Calculated properties

formula	space group	case	functional	remark	highest phonon wavenumber at q = 0 (without LO–TO splitting) [cm^-1]
B1 chromium monocarbide	-	(110) plane strained biaxially by +1.6%, remaining dimensions unchanged	PET-OMat-S (machine-learned potential)	without LO-TO splitting	383
GaW2C	R3m	-	HISS	without LO-TO splitting	710
GaScAl	P63/mmc	-	PET-OMat-S (machine-learned potential)	without LO-TO splitting	276
cotunnite-type lead bromide	Pnma	-	PET-OMAD-S (machine-learned potential)	without LO-TO splitting	141
TlNa2PO4	I-42m	-	SevenNet-l3i5 (machine-learned potential)	without LO-TO splitting	928
BiSc2NaO6	R3	at a pressure of 4 GPa	HSE	without LO-TO splitting	685
tin thiohypodiphosphate	R-3	-	r2SCAN+rVV10	without LO-TO splitting	560
Sn2PbCdS3Se	Pm	-	PET-OMAD-S (machine-learned potential)	without LO-TO splitting	224
MgCdSn2P4	I-4	-	PET-OMat-S+D3(BJ) (machine-learned potential)	without LO-TO splitting	371
ordered SrS0.2Se0.8	I4/mmm	at a pressure of 1 GPa	GGA-PBEsol	without LO-TO splitting	235
SnCu2Ag	P4mm	-	PET-OMat-S (machine-learned potential)	without LO-TO splitting	182
ζ′-SnAu5	-	[0001] axis strained by +1.5%, remaining dimensions unchanged	CHGNet 0.3.0 (machine-learned potential)	without LO-TO splitting	56